At the r²SCAN+U level, Ca5VO6 (C2/m) (at 300 K) shows a lattice component of thermal conductivity (κ_l) of 18 W/mK, a κ_lat without phonon-isotope scattering of 18 W/mK, a lattice thermal conductivity including grain-boundary scattering (100 nm grains) of 9.7 W/mK, a thermal diffusivity due to phonons of 6.8 mm²/s, a C_V/V of 2.64 MJ/(m³ K) and an anharmonic phonon linewidth as a percentage of phonon frequency (weighted by heat capacity) of 1.3.

According to AM05, Ga5PAs3Sb (R3m) (+1.5% uniaxial strain along [11-20]) has an E_strain of 1.512 meV/atom and a σ (uniaxial, tension positive) of 1.376 GPa.

According to GGA-PBEsol, MnRu5Ga4 (P4/mmm) has a bulk modulus K of 234 GPa.

According to r²SCAN+U shifted to the HSE06 gap, SrFeF5 (Cm) has a long-wavelength index of refraction of 1.50, an optical permittivity ε_opt of 2.24, a refractive index n (λ = 589 nm) of 1.51, a Δn (long-wavelength limit) of 0.022, a birefringence Δn at 589 nm of 0.024 and a reciprocal dispersive power of 49.

At the r²SCAN level, Ca3Ta3VN8 (R-3m) shows an unscreened free-electron (Drude) plasma energy of 2.45 eV, a lowest plasmon excitation energy of 13.81 eV, an absorptance averaged over the solar spectrum in the opaque limit of 71 %, a visible light transmittance of a 10 nm film of 59 % and an average imaginary part of the interband relative permittivity (800–2500 nm) of 4.4.

According to r²SCAN+U, NiPbLi2O4 (Imma, orthorhombic) has an average Li Bader charge of 0.91 e, an average Pb Bader charge of 2.03 e, an average Ni Bader charge of 1.28 e and an average O Bader charge of -1.28 e.

According to r²SCAN, ReK2N3 (Cmcm, orthorhombic) has a V/N of 20.4 A^3/atom.

According to r²SCAN+rVV10 with HSE06 band edges, Zr on Y's site in SrY2S4 (Cmcm) (remark: further charges may be stable) has an emission FWHM at room temperature for hole capture in charge state 0 of 0.37 eV.

At the r²SCAN level, Y6P5 (C2/m, monoclinic) shows an unscreened free-electron (Drude) plasma energy of 2.55 eV, a minimum unscreened plasma energy over polarizations of 2.46 eV, a lowest plasmon excitation energy of 16.02 eV, an absorptance averaged over the solar spectrum in the opaque limit of 65 %, a visible light transmittance of a 10 nm film of 40 % and a hyperbolic bandwidth of 0.00 eV.

At the r²SCAN+D3(BJ) level, PbPdS4 (P2/m, monoclinic) (remark: doubtful: it includes the strain energy of another functional's geometry) shows a heat of formation of -0.23 eV per atom.

According to r²SCAN+rVV10, antifluorite Na2Te (111) on top of rhombohedral CaGa2As2 (11-20) has a separation work of 0.57 J/m², a minimum atom–atom distance between film and substrate of 2.76 Å and an interfacial dipole shift of -1.52 eV.

According to r²SCAN+U+rVV10, NiCu3Cl8 (C2/m, monoclinic) has a V/N of 20.5 A^3/atom.

At the r²SCAN+rVV10 and r²SCAN level, mercury indium selenide (I-4, tetragonal) shows an effective LO phonon energy ħω_LO of 19 meV.

At the r²SCAN+rVV10 level, InSb2Se3 (P-3m1) shows a reflectance dip wavelength of 530 nm and a reflectivity at the dip wavelength of 43 %.

According to r²SCAN+rVV10, AlRbTe2 (I4/mcm, tetragonal) has a calculated energy band gap of 2.22 eV.

According to r²SCAN, MgCo2S4 (Fd-3m) has a vib. free energy (50 K) of 52 meV/atom, a vib. free energy (100 K) of 50 meV/atom, a vib. free energy (200 K) of 41 meV/atom, a vib. free energy (298 K) of 23 meV/atom, a vib. free energy (600 K) of -71 meV/atom and a vib. free energy (1000 K) of -254 meV/atom.

According to HSE, Mg2CrO4 (C2/c) has a calculated energy band gap of 2.39 eV.

At the HSE12 level, vanadium digermanide (P6_222, hexagonal) shows a calculated energy band gap of 0.00 eV.

At the r²SCAN+rVV10 level, Sn2AgHf (P4/mmm, tetragonal) (remark: doubtful: it includes the strain energy of another functional's geometry) shows a heat of formation of -0.10 eV per atom.

According to r²SCAN+rVV10, C17H12Cl2FeO (P-1) has a mean Fe Bader volume of 10.2 Å3, a mean H Bader volume of 6.1 Å3, a mean C Bader volume of 10.1 Å3, a mean O Bader volume of 17.5 Å3 and a mean Cl Bader volume of 29.4 Å3.

At the r²SCAN level, Ca2PbTiO6 (R3) shows a shear modulus of 55 GPa and an elastic modulus of 145 GPa.

According to r²SCAN, CaSi2 on top of AlGaN2 (0001) has an interfacial energy γ of 0.85 J/m².

According to HSE06+D3, a free-standing 2D crystal of PH4I (P4/nmm, tetragonal) (3 layers thick) has a surface electron affinity of 3.20 eV.

At the r²SCAN level, CuCoSr2N (P4/mmm, tetragonal) shows a heat of formation of -0.31 eV per atom.